## In0.875Ga0.125As/In0.125Al0.5625Ga0.3125Sb on AlSb(001)
HSE06 + spin-orbit coupling results
electron barrier from the first layer into the second: 1.371 eV
hole barrier from the first layer into the second: -0.274 eV
computed first layer's gap: 0.119 eV
computed second layer's gap: 1.216 eV

## Sr0.5Pb0.5Hf0.5Ti0.5O3/Y0.5Bi0.5ScO3 on KTaO3(001)
a dielectric-dependent hybrid + spin-orbit coupling results
remark: this method failed a lab check: barrier for electrons
electron barrier from the first layer into the second: 0.965 eV

## interface of In0.5625Al0.125Ga0.3125P with In0.875Ga0.125As0.0625P0.9375 (substrate: InP(001))
HSE06 + spin-orbit coupling results
electron barrier from the first layer into the second: -0.281 eV
hole barrier from the first layer into the second: 0.030 eV
computed first layer's gap: 1.539 eV
computed second layer's gap: 1.289 eV

## interface of InxAl1−xAs (x = 0.125) with InxGa1−xAs (x = 0.3125) (substrate: InP(001))
HSE06 + spin-orbit coupling results
electron barrier from the first layer into the second: -0.682 eV
hole barrier from the first layer into the second: -0.408 eV
computed first layer's gap: 1.679 eV
computed second layer's gap: 0.589 eV

## interface of CaxPb1−xTiO3 (x = 0.5) with YScO3 (substrate: KTaO3(001))
a dielectric-dependent hybrid + spin-orbit coupling results
remark: this method failed a lab check: barrier for electrons
electron barrier from the first layer into the second: 2.908 eV

## GaSb/In0.375Al0.625Sb on GaSb(110)
HSE06 + spin-orbit coupling results
electron barrier from the first layer into the second: 0.227 eV
hole barrier from the first layer into the second: 0.092 eV
computed first layer's gap: 0.593 eV
computed second layer's gap: 0.912 eV

## interface of AlSb with GaAs1−xSbx (x = 0.8125) (substrate: GaSb(001))
HSE06 + spin-orbit coupling results
electron barrier from the first layer into the second: -0.674 eV
hole barrier from the first layer into the second: -0.411 eV
computed first layer's gap: 1.456 eV
computed second layer's gap: 0.371 eV

## interface of Al0.3125Ga0.6875As0.4375P0.5625 with InxGa1−xP (x = 0.1875) (substrate: AlP(001))
HSE06 + spin-orbit coupling results
electron barrier from the first layer into the second: 0.134 eV
hole barrier from the first layer into the second: 0.074 eV
computed first layer's gap: 1.918 eV
computed second layer's gap: 2.126 eV